Computed values

* Li3Mg (space group Fm-3m, no. 225): GGA-PBE total magnetic moment per formula unit 0.00 μB
* Ni4Fe4Ge3O16 (space group Pm): r²SCAN (remark: the magnetic order is undecided) total spin moment per formula unit 18.00 μB
* Be9Ni (space group R3m, no. 160): r²SCAN net magnetic moment 0.00 μB/formula unit
* Ca2GeP4Sn3 (space group R-3m, no. 166): r²SCAN magnetic moment 0.00 μB per formula unit